{"formula": "Cl11H5N2Sb2", "sg": "P1, triclinic", "xc": "r2SCAN+D3", "net magnetic moment [μB per formula unit]": 0.00}
{"formula": "NiMnFeF6", "sg": "Cm", "xc": "r2SCAN+U", "net magnetic moment [μB per formula unit]": 7.00}
{"formula": "KTaWO6", "sg": "Cm", "xc": "r²SCAN", "net magnetic moment [μB per formula unit]": 0.00}
{"formula": "C14 Os2Y", "sg": "P6_3/mmc, hexagonal", "xc": "SCAN", "net magnetic moment [μB per formula unit]": 0.00}